Computed values

Calculations on Mg₂O₄SnZn (Pmm2, orthorhombic) with DFT (r2SCAN) yield a unit cell volume (8 atoms) of 95.09 Å³ and a volume per atom of 11.89 Å³.
With DFT-PBE, we obtain for rock-salt CdTe a volume of the unit cell of 230.4 Å³ and a number of atoms in the cell of 8.
With BEEF-vdW, we obtain for ZrWN (Imma) a conventional cell volume (Z = 4) of 165.1 Å³.
Calculations on O₆RaTa₂ (Pbam, orthorhombic) with DFT (r2SCAN) yield a unit-cell volume (18 atoms) of 255.8 Å³.
With HSE06+D3, we obtain for In2S2Se (R-3m) a conventional cell volume (hexagonal axes, Z = 3) of 353.8 Å³ and a volume per atom of 23.58 Å³.
Calculations on O₇Re₂ (P2₁2₁2₁, orthorhombic) with DFT-PBE (remark: it relaxed far from the starting structure) yield a unit-cell volume of 1233 Å³ and a number of atoms in the cell of 72.
Calculations on BaFe₂Nb₄O₁₄ (P1̄, triclinic) with r2SCAN+U yield a conventional cell volume of 355.1 Å³ and a number of formula units Z of 1.
With optB86b-vdW, we obtain for MnSe₂Zn (P4̄m2, tetragonal) (remark: not the ground state) a unit-cell volume (4 atoms) of 91.45 Å³ and a volume per atom of 22.86 Å³.
Calculations on BaGaOSr₂ (P4/mmm, tetragonal) with r2SCAN+rVV10 yield a unit cell volume of 141.1 Å³, a number of formula units Z of 1 and a volume per atom of 28.22 Å³.
Calculations on BaINSr (R3m, rhombohedral) with DFT-PBEsol yield a unit cell volume (hexagonal axes) of 342.0 Å³ and a number of formula units Z of 3.
With MACE-MPA-0+D3(BJ) (machine-learned potential), we obtain for In5GaP6 (Pm) a cell volume V (Z = 1) of 299.9 Å³.
With DFT (LDA), we obtain for Al₃InNSb₃ (R3m, rhombohedral) a cell volume (hexagonal axes) of 592.9 Å³ and a number of formula units Z of 3.
With r2SCAN+U+rVV10, we obtain for CrReOF₅·4H₂O (P2₁, monoclinic) a conventional cell volume (Z = 2) of 346.8 Å³ and a volume per atom of 8.670 Å³.
Calculations on BaBr₅ClCs₂Sn (Amm2, orthorhombic) with MACE-MPA-0 (machine-learned potential) yield a unit-cell volume of 910.8 Å³ and a number of atoms in the cell of 20.
With HSE06+D3, we obtain for demicheleite-(Cl) (BiClS) (Pnma, orthorhombic) a unit-cell volume (12 atoms) of 293.5 Å³.
Calculations on TiCu2Ga (P4/mmm) with DFT (r2SCAN) yield a volume of the unit cell (4 atoms) of 54.58 Å³ and a volume per atom of 13.65 Å³.
With DFT (r2SCAN), we obtain for Cu₂HgSSnTe₃ (Cm, monoclinic) a volume of the conventional unit cell (16 atoms) of 445.6 Å³.
Calculations on Hf2AlN MAX phase (P63/mmc) with hybrid DFT (HSE06) yield a unit cell volume of 125.3 Å³ and a number of atoms in the cell of 8.
With PET-OMAD-S+D3(BJ) (machine-learned potential), we obtain for α-O₂Se a volume of the conventional unit cell of 335.0 Å³ and a number of atoms in the cell of 24.
Calculations on Ag₃Al (Pmmn, orthorhombic) with DFT (r2SCAN) yield a volume of the unit cell (8 atoms) of 133.1 Å³ and a volume per atom of 16.63 Å³.
With DFT (r2SCAN), we obtain for CoCu₂Ru₂ (Immm, orthorhombic) a cell volume V of 126.0 Å³ and a number of atoms in the cell of 10.
With PET-OMAD-S (machine-learned potential), we obtain for zinc blende SZn a conventional cell volume (Z = 4) of 153.8 Å³.
Calculations on Lu₂NS (P6₃/mmc, hexagonal) with DFT (r2SCAN) yield a conventional cell volume of 129.9 Å³ and a number of formula units Z of 2.
Calculations on ZrTi3Cu4 (P4mm) with DFT (r2SCAN) yield a cell volume V of 119.4 Å³, a number of formula units Z of 1 and a volume per atom of 14.93 Å³.